{"compound": "chalcopyrite BeSiAs2", "space_group": "I-42d", "system": "native Si interstitial, in the growth that favours it most", "method": "r²SCAN with HSE06 band edges", "defect formation energy at the valence band maximum (q = +2) [eV]": 2.94, "defect formation energy at the valence band maximum (q = +1) [eV]": 3.90, "defect formation energy at the valence band maximum (q = 0) [eV]": 4.62, "defect formation energy at the valence band maximum (q = -1) [eV]": 6.14, "defect formation energy at the valence band maximum (q = -2) [eV]": 7.91}
{"compound": "YPb", "space_group": "Cmcm", "method": "PBEsol", "DOS within ~0.2 eV of EF [states/eV per atom]": 0.593, "mean Fermi velocity ⟨vF⟩ [10⁵ m/s]": 4.573}